According to PET-OMat-S (machine-learned potential), Pd2AgB (R3m) has a formation energy from the elements of -0.14 eV atom⁻¹. At the DFT-r2SCAN level, LaPd6Pt6 (Immm) shows a formation energy from the elements of -0.36 eV atom⁻¹. According to DFT (LDA), MgCdSi2As4 (I-4) has a formation energy from the elements of -0.20 eV atom⁻¹. According to DFT-HSE06, RbNaBi2Ti4O12 (Amm2) has a formation energy from the elements of -2.53 eV atom⁻¹. According to DFT-r2SCAN, Rh₄AuMg₃ (I4/mmm, no. 139) has a formation energy from the elements of -0.34 eV atom⁻¹. At the DFT-HSE06 level, PdCuMg₂ (P4/mmm, no. 123) shows a formation energy from the elements of -0.49 eV atom⁻¹. At the r2SCAN+rVV10 level, KGeSe₃ (P-1, no. 2) shows a formation energy from the elements of -0.70 eV atom⁻¹. At the revPBE level, Ca₂InNbO₆ (P2₁/c, no. 14) shows a formation energy from the elements of -2.45 eV atom⁻¹. According to DFT-r2SCAN, NbPt₆Al (P4/mmm, no. 123) has a formation energy from the elements of -0.73 eV atom⁻¹. At the r2SCAN+rVV10 level, HfVSe₄ (P2/m, no. 10) shows a formation energy from the elements of -1.14 eV atom⁻¹. At the DFT (LDA) level, GaBiS₂ (R-3m, no. 166) shows a formation energy from the elements of -0.48 eV atom⁻¹. At the DFT-r2SCAN level, K₂TlPaF₈ (I-4m2, no. 119) shows a formation energy from the elements of -3.46 eV atom⁻¹.